With DFT (r2SCAN), we obtain for AlBN2 (space group Pmc21) a mass density of 2.88 g/cm³ and a cohesive energy of 6.26 eV atom⁻¹.
Calculations on RhGa2 (space group I4/mcm) with DFT (PBEsol) yield a mass density of 8.598 g/cm³, an average nearest-neighbour interatomic distance of 2.564 Å, a unit-cell parameter a of 5.835 Å, a c lattice constant of 5.499 Å and a ⟨d_NN⟩ (Ga site, 15-fold coordination) of 2.999 Å.
With r²SCAN+rVV10, we obtain for CsAgZrTe2S (space group Cmcm) a mass density of 5.68 g/cm³, a signed distance to the hull of all other phases (positive above) of 122 meV atom⁻¹ and a cohesive energy of 4.06 eV atom⁻¹.
With r²SCAN+rVV10, we obtain for amorphous 51.5Y2O3-48.5HfO2 (mol%) (remark: a learned potential made the glass) a ρ of 6.565 g/cm³, an elastic modulus (E) of 121.006 GPa, an average cation CN of 6.310, a bond length (mean) of 2.237 Å and an energy of formation from the elements of -3.812 eV atom⁻¹.